First-principles data

PBE predicts that As2Ga2In3P3 in Imm2, No. 44 has a unit cell volume (20 atoms) of 505.0 Å³.